Simulation summary

Au₂PtPd₉ (space group P4/mmm); r2SCAN + spin-orbit coupling; spin contribution to the magnetization 0.20 T
Cs3K2NaI6 (space group C2/m); r2SCAN+rVV10; formation energy relative to the convex hull 40 meV atom⁻¹; cohesive energy per atom 2.84 eV/atom; density 3.69 g/cc; DFT+SOC formation energy -1.658 eV/atom
PdIrLa₂P₂O₂ (space group P4̄m2); r²SCAN; mean Bader basin volume V_Bader of La 19.4 Å3; mean Bader basin volume V_Bader of Ir 20.2 Å3; mean Bader basin volume V_Bader of Pd 16.9 Å3; mean Bader basin volume V_Bader of P 19.7 Å3; mean Bader basin volume V_Bader of O 13.5 Å3
Au₆SrGe (space group R3̄m); r²SCAN; interband part of Im ε(ω) at a photon energy of 0.5 eV 28; interband part of Im ε(ω) at a photon energy of 0.75 eV 35; interband part of Im ε(ω) at a photon energy of 1 eV 33; interband part of Im ε(ω) at a photon energy of 1.25 eV 29; interband part of Im ε(ω) at a photon energy of 1.5 eV 28; interband part of Im ε(ω) at a photon energy of 2 eV 20
F-43m LiZnP(110) on Pm-3m BaSnO3(110); r2SCAN+rVV10; separation work 1.37 J m-2; minimum atom–atom distance between film and substrate 1.91 Å; interface dipole potential -0.0877 eV
Co₃Cr₄Y₂C₃ (space group C2/c); r²SCAN; Y 4d projected DOS at the Fermi level (states/eV per Y atom) 0.21; Cr 3d projected DOS at the Fermi level (states/eV per Cr atom) 0.90; Co 3d projected DOS at the Fermi level (states/eV per Co atom) 0.54; C 2p projected DOS at the Fermi level (states/eV per C atom) 0.091
SnScSbTe₄ (space group R3m), under uniaxial strain of -1% in the [0001] direction; r2SCAN+rVV10; lowest zone-center optical phonon frequency (negative if imaginary) 34.25 cm^-1
Zn₉Co₂Zr₃ (space group Immm); r²SCAN; formation energy from the elements -0.23 eV/atom
MgSrCl₄ (space group I4₁/a); r2SCAN+rVV10; atomic volume 25.6 Å^3/atom
CrRuIrAl (space group F-43m); r²SCAN; atomic volume 13.3 Å^3/atom
Al₁₇O₂₁N₃ (space group P1), carbon replacing nitrogen, at (0.48, 0.24, 0.51) on Wyckoff site 1a, growth optimized to form this defect; r2SCAN with HSE06 band edges; E_form at the VBM (q = 0) 2.30 eV; E_form at the VBM (q = -1) 5.38 eV
Nb6Mn4CoPd (space group I4/mmm); GGA-PBEsol; lowest zone-center optical phonon frequency (negative if imaginary) 69.16 cm^-1
stannite GaZn₂CuSe₄; HSE06 + spin-orbit coupling; intrinsic thermopower at 900 K -685 μV K⁻¹
spinel Rh₂MnO₄; r2SCAN+U shifted to the HSE06 gap; RI (long-wavelength limit) 2.47; clamped-ion dielectric permittivity ε(∞) 6.10; refractive index at a wavelength of 589 nm 2.63; direct absorption edge (α = 1 μm⁻¹) 2.76 eV; calculated optical absorption onset relative to Eg 0.02 eV; direct absorption edge (α = 10 μm⁻¹) 3.04 eV
Li2GdSiO3N (space group Cm); an estimate of Ce³⁺'s light (r2SCAN+U ΔSCF and a learned potential's force constants); estimated ΔE_Stokes(Ce³⁺) 0.21 eV; estimated FWHM of each of the two Ce³⁺ emission bands at 300 K 193 meV
CaNiSbO₉P₂ (space group Pnma); r2SCAN+U; atomic volume 12.3 Å^3/atom
yttrium monobromide (space group R3̄m); r2SCAN+rVV10; DOS effective mass md* of the conduction band 6.8 m_e; NC (300 K) 4.5e+20 per cm³; energy separation to the next conduction band of the same spin 0.58 eV; valence-band hole effective mass 1.9 m_e; mh* (DOS) 2.3 m_e; effective valence band density of states (300 K) 9e+19 per cm³
Mn3W(PO4)6 (space group R3); r2SCAN+U shifted to the HSE06 gap; refractive index perpendicular to the c axis at 589 nm 2.10; RI at 589 nm (along c) 2.09
V₃Tl₂Br₈ (space group C2/m); HSE; calculated minimum direct band gap 3.39 eV; calculated band-gap energy (incl. SOC) 3.24 eV
Ba2PdPaS5 (space group Cmc21); r2SCAN+rVV10; Ba 5d projected DOS at the Fermi level (states/eV per Ba atom) 0.044; Pd 4d projected DOS at the Fermi level (states/eV per Pd atom) 0.76; Pa 6d projected DOS at the Fermi level (states/eV per Pa atom) 0.11; Pa 5f projected DOS at the Fermi level (states/eV per Pa atom) 0.26; S 3p projected DOS at the Fermi level (states/eV per S atom) 0.20
Al₅NiCo₂ (space group R3̄m), 4.5 GPa; PBEsol+DMFT; highest long-lived on-site d-electron moment in the paramagnetic (PM) phase 0.584 μB; largest unscreened (instantaneous) d-shell local moment 1.504 μB; mass enhancement m*/m 1.929
FeIr4 (space group C2/m), Zn substituting for Fe, 1 in 6; DFT-LDA (remark: doubtful: it includes the strain energy of another functional's geometry); substitution energy -0.18 eV
La₆Ge₃S₁₄ (space group P3); HSE06 + spin-orbit coupling; intrinsic σ/τ at 900 K 4.4e-05 ×10¹⁸ per Ω m s
AgYO (space group Cmce); r²SCAN; shear modulus μ 27.8 GPa; modulus of elasticity 74.7 GPa; Poisson ratio (ν) 0.34; density 6.41 g/cc; bulk modulus (K) 71.2 GPa; universal anisotropy index A^U 2.2
MnSbO4 (space group Cmmm); r2SCAN+U; rms vibrational amplitude of O in the a direction at 298 K 0.078 Å; u_rms(O) along b at 298 K 0.086 Å; root-mean-square displacement of oxygen along the c axis at 298 K 0.063 Å
UK₂RbCl₆ (space group R3); r2SCAN+U; ΔE to next VB (same spin) 0.00 eV
Ni₃BrCl₇ (space group Cm); r2SCAN+U+rVV10; magnetic moment on the bromine atom 0.06 μB
NbTa₄Ti (space group P3̄m1); r²SCAN; interband part of Im ε(ω) at a photon energy of 3 eV 16; interband part of Im ε(ω) at a photon energy of 5 eV 20
Ti₁₋ₓZrₓ (x = 0.5) (space group P6₃/mmc), random alloy; r²SCAN; mixing energy per atom (ΔE_mix) 53.3 meV atom⁻¹; regular solution parameter Ω 0.213 eV per shared site; density 5.66 g/cc; relative volume deviation from Vegard's law 0.7 %
Tl2TeS4 (space group I4/m); GGA-PBEsol; G_VRH 9.90 GPa; Young's modulus (Voigt–Reuss–Hill average) 24.85 GPa; elastic constant C11 38.54 GPa; elastic constant C12 -3.99 GPa; elastic constant C13 6.23 GPa; elastic constant C33 68.85 GPa
La₈As₃PS₄ (space group R3̄m); r2SCAN+rVV10; ε′(633 nm) 5.2; imaginary dielectric function ε2(633 nm) 1.1
half-Heusler RhHfSb (space group F4̄3m); r²SCAN; formation energy from the elements -1.06 eV/atom